Calculated properties

Au2PbP2 (space group Cmcm) by r²SCAN => conventional cell volume 423.2 Å³, number of formula units Z 4
Sn<sub>4</sub>Ge<sub>4</sub>Se<sub>7</sub>S<sub>5</sub> (space group P1, No. 1) by r²SCAN+rVV10 => conventional cell volume 536.6 Å³, number of atoms in the cell 20
C<sub>5</sub>H<sub>8</sub>N<sub>4</sub>O (space group P2<sub>1</sub>/c, No. 14) by r²SCAN+rVV10 => conventional cell volume 663.1 Å³, number of atoms in the cell 72
hexagonal NiSe (space group P63/mmc) by SOGGA => conventional cell volume (4 atoms) 58.12 Å³
Ti<sub>3</sub>TaFe<sub>4</sub>Sb<sub>4</sub> (space group P-43m, No. 215) by r²SCAN => conventional cell volume (Z = 1) 212.8 Å³
Ca<sub>2</sub>MgGa<sub>4</sub>Al<sub>3</sub> (space group P-4m2, No. 115) by r²SCAN => conventional cell volume (Z = 1) 206.1 Å³, volume per atom 20.61 Å³
Zn<sub>2</sub>Si<sub>2</sub>PSb<sub>2</sub>As (space group P1, No. 1) by r²SCAN => conventional cell volume 189.3 Å³, number of formula units Z 1, volume per atom 23.66 Å³
Cd<sub>2</sub>B<sub>3</sub>O<sub>6</sub> (space group I-43m, No. 217) by r²SCAN => conventional cell volume 438.2 Å³, number of atoms in the cell 44, volume per atom 9.960 Å³